NiSiP₂ (space group P-4m2, tetragonal)
functional: r2SCAN
total magnetic moment: 0.00 μB/formula unit

KTlF₂ (space group P2₁/c, monoclinic)
functional: r2SCAN+rVV10
total magnetic moment: 0.00 μB/formula unit

Tl₃SbTeS₂ (space group Cm, monoclinic)
functional: HSE06+D3
total magnetic moment: 0.00 μB/formula unit

CrSn3Ge12Te16 (space group R3m)
functional: r2SCAN
remark: the magnetic order is undecided
total magnetic moment: 4.00 μB/formula unit